{"formula": "Mg2YAs2", "sg": "P-3m1", "xc": "SOGGA", "lowest zone-centre optic mode frequency (negative when imaginary) [cm-1]": 128.2}
{"formula": "Ra2TeF2", "sg": "I4/mmm", "xc": "HSE06", "calculated bandgap energy [eV]": 3.4}
{"formula": "Pt3RhO5", "sg": "Pmm2", "xc": "r2SCAN", "ρ [g/cm3]": 11.31, "E_compound − E_competing phases [meV per atom]": 78, "cohesive energy (E_coh) [eV atom⁻¹]": 4.65, "total DOS at the Fermi energy [per eV per atom]": 0.53}
{"formula": "Fr2VCl6", "sg": "I4/mmm", "case": "at 300 K", "xc": "r²SCAN+U+rVV10", "grain-interior phonon thermal conductivity parallel to a at 100 nm grain size [W/mK]": 0.77, "b-axis κph within one 100 nm crystallite [W/mK]": 0.77, "intragrain lattice thermal conductivity along c for a grain size of 100 nm [W/mK]": 0.71}
{"formula": "Y4Mg3Ir2", "sg": "P2/m", "xc": "r2SCAN", "N(EF) [per eV per atom]": 0.71}
{"formula": "C14H12Ag2N8S2", "sg": "Aea2", "xc": "r²SCAN+rVV10", "energy above hull (E_hull) [meV per atom]": 279, "cohesive energy (E_coh) [eV atom⁻¹]": 4.82, "ρ [g/cm3]": 2.22}
{"formula": "MgScHf", "sg": "P4/nmm", "case": "(100) surface, 9.5 Å film", "xc": "r2SCAN", "average DOS within approximately ±0.2 eV of the Fermi level [states/eV per atom]": 1.073}
{"formula": "Hf5TiC5", "sg": "C2/m", "xc": "r2SCAN", "modulus of rigidity [GPa]": 156, "Young modulus [GPa]": 378, "negative ratio of transverse to axial strain": 0.21, "ρ [g/cm3]": 11.5, "bulk modulus of elasticity [GPa]": 217, "AU": 0.04}